{"formula": "Ir3Ga2Al", "sg": "P4/mmm", "xc": "PBEsol", "enthalpy of formation [eV/atom]": -0.57}
{"formula": "1T-PtS2", "sg": "P-3m1", "xc": "rev-vdW-DF2", "enthalpy of formation [eV/atom]": -0.41, "lab value": "formation enthalpy -26 kcal/mol (298 K)"}
{"formula": "La2Rh4ZnSb3", "sg": "P-4m2", "xc": "r²SCAN", "enthalpy of formation [eV/atom]": -0.91}
{"formula": "Sc3FePd2", "sg": "P4/mmm", "xc": "r²SCAN", "enthalpy of formation [eV/atom]": -0.59}
{"formula": "Mo3SSe5", "sg": "Cm", "xc": "rev-vdW-DF2", "enthalpy of formation [eV/atom]": -0.74}
{"formula": "Zn2CoS3", "sg": "I-4m2", "xc": "r2SCAN+rVV10", "enthalpy of formation [eV/atom]": -0.80}
{"formula": "TlCaIn2Br5", "sg": "Cmc21", "xc": "r2SCAN+rVV10", "enthalpy of formation [eV/atom]": -1.24}
{"formula": "Pb3SbCl3", "sg": "P21/m", "xc": "r2SCAN+rVV10", "enthalpy of formation [eV/atom]": -0.90}
{"formula": "Li8CeO6", "sg": "R-3", "xc": "r²SCAN", "enthalpy of formation [eV/atom]": -2.31}
{"formula": "ScRhNiCd", "sg": "F-43m", "xc": "r²SCAN", "enthalpy of formation [eV/atom]": -0.48}
{"formula": "TaTiSi2", "sg": "Pmc21", "case": "2/2 superlattice", "xc": "r²SCAN", "enthalpy of formation [eV/atom]": -0.63}
{"formula": "GdV6Sn6", "sg": "P6/mmm", "xc": "r²SCAN", "enthalpy of formation [eV/atom]": -0.28}